With vdW-DF, we obtain for TlNO2 in P3121 a cell volume V (Z = 3) of 224.1 Å³ and a volume per atom of 18.67 Å³.
Calculations on Zr2Pt3 in I4/mmm with PBEsol yield a cell volume V (10 atoms) of 175.8 Å³.
With PBEsol, we obtain for Li3TeH in Pm-3m a cell volume V of 71.36 Å³ and a number of formula units Z of 1.
Calculations on AlGe3C3N in Pm with LDA yield a cell volume V of 91.84 Å³, a number of formula units Z of 1 and a volume per atom of 11.48 Å³.
Calculations on Hf3N6Ti2Zr in P-1, #2 with r2SCAN yield a cell volume V (12 atoms) of 132.6 Å³.
Calculations on Ga3Pt2 in P-3m1, #164 with SevenNet-0 (machine-learned potential) (remark: doubtful: it relaxed to a cell whose proportions differ from the given one's by over 8%) yield a cell volume V of 85.07 Å³, a number of atoms in the cell of 5 and a volume per atom of 17.01 Å³.
With r2SCAN, we obtain for InLaSe3 in Pnma, #62 a cell volume V of 537.2 Å³, a number of atoms in the cell of 20 and a volume per atom of 26.86 Å³.
With r2SCAN, we obtain for GaITe3Zn2 in Cm, #8 a cell volume V of 441.8 Å³ and a number of formula units Z of 2.
With LDA, we obtain for ordered Zr1.5Ti1.5InC in P4mm, #99 a cell volume V (10 atoms) of 163.7 Å³ and a volume per atom of 16.37 Å³.
Calculations on CoPt2W in Cmmm, #65 with HSE06 yield a cell volume V (Z = 2) of 117.3 Å³ and a volume per atom of 14.67 Å³.
With r2SCAN+rVV10, we obtain for AsBiCsK in P212121, #19 a cell volume V (16 atoms) of 631.8 Å³.
With PBEsol, we obtain for Hf3N8Si3 in P-6, #174 a cell volume V (14 atoms) of 188.9 Å³ and a volume per atom of 13.50 Å³.
With PBEsol, we obtain for Mg4Bi2Se in P4/mmm a cell volume V of 195.7 Å³ and a number of atoms in the cell of 7.
Calculations on In6Si5 in R-3c, #167 with HSE06 yield a cell volume V (hexagonal axes, 66 atoms) of 1573 Å³.
With GFN1-xTB (tight binding), we obtain for Ga2O3 in R-3, #148 a cell volume V (hexagonal axes) of 322.9 Å³, a number of atoms in the cell of 30 and a volume per atom of 10.76 Å³.
With revPBE+D3, we obtain for RbClO3 in R3m a cell volume V (hexagonal axes) of 282.1 Å³, a number of formula units Z of 3 and a volume per atom of 18.81 Å³.